DFT results

Task: estimate the r2SCAN meta-GGA result for Cr$_{2}$SiO$_{5}$ (space group P$\bar{1}$, no. 2).
Answer: volume 10.0 Å³ per atom